First-principles data

| formula | symmetry | case | method | remark | result |
|---|---|---|---|---|---|
| titanium tin niobium oxide TiSnNbO6 | P-31c | at 300 K | r2SCAN+U | metallic, and in good metals electrons carry most of the heat; the lattice part leaves out scattering by electrons, so may be too high | lattice thermal conductivity (a) 5.8 W/(m K); lattice thermal conductivity (b) 5.8 W/(m K); lattice thermal conductivity (c) 4.0 W/(m K) |
| BaSrFe2O6 | P4/mmm | - | r2SCAN+U | metallic, and in good metals electrons carry most of the heat | bulk over shear modulus 1.60; longitudinal sound speed 6.91 km/s; transverse sound speed 4.03 km/s; mean sound speed 4.47 km/s; Debye temperature 583 K; minimum lattice thermal conductivity 1.6 W/(m K) |
| intermetallic Hf2Zr3Rh3 | Immm | - | r2SCAN | - | colour CIELAB (L*) 79; colour CIELAB (a*) 1; colour CIELAB (b*) 9; colour CIELAB (C*) 10 |
| strontium iron rhodium oxide Sr3Fe2RhO9 | P4/mmm | - | r2SCAN+U | - | unscreened plasma energy of free electrons 3.19 eV; least unscreened plasma energy over polarisations 1.66 eV; sunlight absorbed by an opaque piece 63 %; daylight through a 10 nm film 58 %; width of hyperbolic range 0.11 eV; mean interband ε2 from 800 to 2500 nm 7.2 |